Calculated properties

CsMnF4 [P4/n]
functional: r2SCAN + SOC
magnetic anisotropy energy density: -0.67 MJ/m³
MAE: -0.42 meV per magnetic atom
magnetization due to electron spin: 0.46 T

Zr4N3S [P6_3/mmc]
functional: DFT (r2SCAN)
interband imaginary permittivity ε″ at 3 eV: 3.7
interband imaginary permittivity ε″ at 5 eV: 5.3